Simulation summary

| crystal | space group | case | theory | Ir Mössbauer isomer shift with respect to iridium metal [mm/s] |
|---|---|---|---|---|
| Ag2IrLa4 | C2/m | Mössbauer signal from 193Ir nuclei | DFT (r2SCAN) | 3.67 |